Calculated properties

Crystal	Space group	Functional	Unit cell volume [Å³]	Number of formula units Z	Volume per atom [Å³]
ZnHgCdMg2S5	Cm	AM05+U	455.3	2	22.76